First-principles data

SrMg₂P₂O₈ (P-3, no. 147) / PBEsol (remark: without LO-TO splitting) / highest-frequency Γ mode without LO–TO splitting 1161 cm^-1
AgCd2PuO6 (R3) / r2SCAN / E above hull 56 meV per atom / cohesive energy (E_coh) 4.09 eV per atom / ρ 7.99 g/cm3 / ΔHf (incl. SOC) -1.620 eV per atom
Mn₂Fe₃Al (P4/mmm, no. 123) / PBEsol / ρ 7.653 g/cm3 / mean distance to the closest neighbouring atom 2.404 angstrom / a-axis length 2.795 angstrom / c-axis length 8.453 angstrom / ⟨dNN⟩ (Mn site, 14-fold coordination) 2.574 angstrom
Hf₃Cu₄ (I4/mmm, no. 139) / r2SCAN / net spin moment μS from a spin-orbit calculation 0.31 μB per formula unit
Y₄PdO₇ (P-1, no. 2) / r2SCAN / mean Bader effective charge QB of Y 2.21 e / mean Bader effective charge QB of Pd 0.74 e / mean Bader effective charge QB of O -1.37 e
Sn₃As₂S₆ (P-3, no. 147), conduction electrons / HSE06 + SOC / thermopower at 600 K for a doping level of 1e+18 cm⁻³ -714 uV/K / thermopower at 600 K for a doping level of 1e+19 cm⁻³ -522 uV/K / thermopower at 600 K for a doping level of 1e+20 cm⁻³ -326 uV/K / thermopower at 600 K for a doping level of 1e+21 cm⁻³ -143 uV/K
Fr₂AgAmI₆ (Fm-3m, no. 225) / r²SCAN+rVV10 / highest zero-field quadrupole resonance frequency of the I nuclei 114 MHz
C7H8Cl2O4 (C2) / r²SCAN+rVV10 / E above hull 270 meV per atom / cohesive energy (E_coh) 4.57 eV per atom / ρ 1.64 g/cm3
K₂AgAuF₆ (I4/mmm, no. 139) / r2SCAN / E(VB) − E(VB−1) 1.31 eV
SrMo0.5Fe0.5O3 (Pm-3m), random alloy / r²SCAN+U / site-averaged size of the atomic-sphere spin moment on iron 3.89 Bohr magnetons / site-averaged size of the atomic-sphere spin moment on molybdenum 0.47 Bohr magnetons / site-averaged size of the atomic-sphere spin moment on oxygen 0.05 Bohr magnetons
Y5ScN6 (C2/m) / r2SCAN / E above hull 35 meV per atom / cohesive energy (E_coh) 6.41 eV per atom / ρ 5.62 g/cm3
ScMo5 (C2/m), at 12 GPa / MACE-MPA-0 (machine-learned potential) (remark: without LO-TO splitting) / highest-frequency Γ mode without LO–TO splitting 303 cm^-1
La₂RhIrGe₂ (Pmc2₁, no. 26) / r2SCAN / absorption cross section per unit volume of a small sphere in water from 400 to 700 nm 16 μm²/μm³ / absorption cross section per unit volume of a small sphere in water from 700 to 1350 nm 6.8 μm²/μm³
NbCuAl (Imma, no. 74) / r2SCAN / heat of formation -0.37 eV per atom
C₆H₁₁I₃N₂O (P2₁/c, no. 14) / r2SCAN / wavenumber of the lowest-lying optical phonon at the Brillouin zone centre (negative if imaginary) 10.66 cm^-1
Ga₂Se₅ (I4/m, no. 87) / an independent-particle absorption spectrum (r²SCAN, shifted to HSE06's gap) / calculated offset of the absorption edge above Eg 0.12 eV / birefringence Δn at 589 nm 1.229 / 589 nm refractive index 3.84